We ran r2SCAN with HSE06 band edges on the point defect V_{Sr} in SrGa2Ge2O8 in P2_1/c (remark: further charges may be stable) and found that its transition level above valence band (-1/-2) is 2.29 eV and its transition level below conduction band (-1/-2) is 2.85 eV.

When S vacancy in ZrTiS4 in C2/m (site 4i at 0.12 0 0.77) is calculated with r2SCAN+rVV10 with HSE06 band edges (remark: further charges may be stable), the transition level above valence band (+2/+1) is 0.93 eV and the transition level below conduction band (+2/+1) is 0.19 eV.